Calculated properties

Calculations on AgZn4As3 (R-3m) with PET-OMAD-S (machine-learned potential) yield a unit-cell volume (hexagonal axes, 24 atoms) of 445.4 Å³.